1. Nb$_5$Rh [Cmmm, orthorhombic]: DFT-r2SCAN mass density 9.14 g/cm³, energy relative to competing phases 25 meV per atom, cohesive energy 6.46 eV/atom, density of states at the Fermi level 0.78 per eV per atom
2. triclinic La$_2$W$_2$O$_9$: DFT-r2SCAN phonon free energy at 50 K 66 meV per atom, phonon free energy at 100 K 64 meV per atom, phonon free energy at 200 K 53 meV per atom, phonon free energy at 298 K 34 meV per atom, phonon free energy at 600 K -60 meV per atom, phonon free energy at 1000 K -239 meV per atom
3. WCrCo2B2 [Pmn21], (112) surface: DFT-r2SCAN specific surface energy 3.04 J m⁻²
4. YbCdPb [P-62m, hexagonal]: DFT-r2SCAN absorptive part ε$_2$ of the interband dielectric function averaged from 800 to 2500 nm 29
5. Ca$_5$In$_2$P$_6$ [Pbam, orthorhombic]: DFT-r2SCAN volume per atom 23.4 Å³ per atom
6. Ga3N2P [P31m], (10-10) surface, 10.2 Å film: DFT-HSE06 E$_{vac}$ − E$_{VBM}$ 6.11 eV
7. YAu$_3$Zn$_2$ [P6$_3$/mmc, hexagonal]: DFT-r2SCAN stiffness matrix element C$_{11}$ 172 GPa, stiffness matrix element C$_{12}$ 102 GPa, stiffness matrix element C$_{13}$ 81.2 GPa, stiffness matrix element C$_{33}$ 137 GPa, stiffness matrix element C$_{44}$ 24.5 GPa
8. Na$_3$NiCo$_3$O$_8$ [R-3m, rhombohedral]: r2SCAN+U computed minimum vertical gap between the valence and conduction bands 1.49 eV
9. Mg2TiGeN4 [Pmn21], electrons: r2SCAN + spin-orbit coupling maximum PF/τ at 300 K 5.5 ×10¹⁰ W/(m K² s), maximum PF/τ at 600 K 14 ×10¹⁰ W/(m K² s), maximum PF/τ at 900 K 24 ×10¹⁰ W/(m K² s)
10. Ga$_2$SbP [I-42d, tetragonal], holes: r2SCAN + spin-orbit coupling (remark: The undoped crystal's own electrons and holes change the coefficient by 10 μV/K or more up to 10¹⁸ per cm³ at 900 K, and the second set's often at heavier doping and lower temperature too. Those values hang on the gap, and on giving electrons and holes the same relaxation time. r2SCAN usually makes a gap too narrow. HSE06 gives these bands a gap of 1.53 eV) thermopower S with 1e+18 carriers/cm³ at 600 K 536 uV/K, thermopower S with 1e+19 carriers/cm³ at 600 K 344 uV/K, thermopower S with 1e+20 carriers/cm³ at 600 K 177 uV/K, thermopower S with 1e+21 carriers/cm³ at 600 K 73 uV/K
11. EuB$_2$Se$_4$ [I422, tetragonal]: DFT-r2SCAN fully spin-polarised energy range at the top of the valence band 1.65 eV, energy of the other spin channel's band edge above the conduction band minimum 0.21 eV
12. orthorhombic CuTa$_2$O$_6$, absolute temperature 300 K: DFT-r2SCAN ω at 50% κ$_{ph}$ accumulation 75 cm-1, ω at 90% κ$_{ph}$ accumulation 135 cm-1
13. Ba$_6$Ru$_2$ON$_6$ [R-3, rhombohedral]: DFT-r2SCAN principal EFG component V$_{zz}$ at the N site 2.36 ×10²¹ V/m², electric field gradient asymmetry η at the nitrogen nucleus 0.10, abs(C$_Q$) for N 1.17 MHz, highest-frequency N NQR line 0.905 MHz
14. VReFe$_4$ [F-43m, cubic]: LDA (VWN) D(E) averaged from about 0.2 eV below to about 0.2 eV above E$_F$ 1.651 states/eV per atom, spin polarisation of the electronic states near the Fermi level 7.01 %, largest on-site spin moment 1.239 μ_B
15. BaCoO2 [P3121], at 300 K: r2SCAN+U lattice thermal conductivity along the a axis 2.5 W m⁻¹ K⁻¹, lattice thermal conductivity along the b axis 2.5 W m⁻¹ K⁻¹, lattice thermal conductivity along the c axis 2.9 W m⁻¹ K⁻¹
16. YCrNbO6 [Pna21]: r2SCAN+U mass density 5.31 g/cm³, energy relative to competing phases 59 meV per atom
17. FrAuTl$_2$ [Cmcm, orthorhombic]: DFT-HSE06 computed electronic band gap 0.00 eV
18. FrLiCdO₂ [C2/m]: DFT-r2SCAN principal EFG component V$_{zz}$ at the Fr site -17.1 ×10²¹ V/m², electric field gradient asymmetry η at the francium nucleus 0.78, principal EFG component V$_{zz}$ at the Li site 0.12 ×10²¹ V/m², electric field gradient asymmetry η at the lithium nucleus 0.54, abs(C$_Q$) for Li 0.116 MHz, highest-frequency Li NQR line 0.061 MHz
19. Ta$_2$O$_5$ [C2/m, monoclinic]: r2SCAN+D3(BJ) bulk modulus B 225 GPa
20. CdSn3Te4 [Pm-3m]: DFT-PBEsol volume per atom 29.9 Å³ per atom
21. Li2In2SiS6 [Cc]: DFT-r2SCAN E above hull 0.0 meV per atom, cohesive energy 3.80 eV/atom, mass density 3.13 g/cm³ [measured: density 3.203 g/cm³ (monoclinic, from X-ray cell)]
22. AgBiPdSe$_3$ [P2$_1$2$_1$2$_1$, orthorhombic]: r2SCAN+rVV10 a-axis hole effective mass 1.0 mₑ, hole effective mass along the c axis 1.0 mₑ, hole effective mass along the b axis 2.0 mₑ
23. K2VO2(PO4) [P21/c]: DFT-r2SCAN computed electronic band gap 3.74 eV
24. Bi2CuO4 [P4/ncc]: DFT-PBEsol magnetization M 0.00 μ_B/atom
25. YNiSb$_2$ [P4/nmm, tetragonal]: DFT-r2SCAN principal EFG component V$_{zz}$ at the Y site -1.99 ×10²¹ V/m², electric field gradient asymmetry η at the yttrium nucleus 0.00, principal EFG component V$_{zz}$ at the Ni site 1.06 ×10²¹ V/m², electric field gradient asymmetry η at the nickel nucleus 0.00, abs(C$_Q$) for Ni 4.14 MHz, highest-frequency Ni NQR line 2.07 MHz
26. SrBeI$_4$ [I4$_1$/amd, tetragonal], (310) facet: r2SCAN+rVV10 specific surface energy 0.19 J m⁻²
27. Ag$_2$HgCl$_2$Br$_2$ [C2, monoclinic]: DFT-PBEsol conduction-band effective mass 0.29 mₑ
28. Rb₂CeCu₃Te₅ [C2/m]: DFT-HSE06 computed electronic band gap 0.00 eV
29. C$_{12}$H$_{12}$HoNaO$_{12}$ [C222$_1$, orthorhombic], (001) facet, 2 H (out of CH$_2$) termination above O, O, O, C (out of CH$_2$) and H, from the bulk band edges: r2SCAN+rVV10 (remark: 4f levels left out) E$_{vac}$ − E$_{VBM}$ 6.39 eV
30. Tl2InI3 [Immm]: r2SCAN+rVV10 shifted to the HSE06 gap static index of refraction (electronic only) 2.49, electronic contribution to the dielectric constant 6.21, index of refraction n for 589 nm light 2.82, optical anisotropy Δn in the long-wavelength limit 0.006, birefringence (λ = 589 nm) 0.026, direct absorption edge (α = 1 μm⁻¹) 2.18 eV
31. Cr$_5$Fe [Cmmm, orthorhombic]: DFT-r2SCAN n(Cr 3d) per atom summed over filled states 5.1, E$_F$-referenced center of mass of the occupied Cr 3d partial DOS -2.52 eV, n(Fe 3d) per atom summed over filled states 6.8, E$_F$-referenced center of mass of the occupied Fe 3d partial DOS -2.39 eV
32. Ca2MgO3 [P-3m1]: G0W0+BSE binding energy of the lowest zero-momentum exciton 0.869 eV, n(589 nm) with excitonic effects 1.870